Simulation summary

Ga3AlN4 (Pm) by PET-OMAD-S (machine-learned potential) -> unit-cell volume (8 atoms) 89.22 Å³
InCuO2 (R3m) by r2SCAN -> unit-cell volume (hexagonal axes, 12 atoms) 163.1 Å³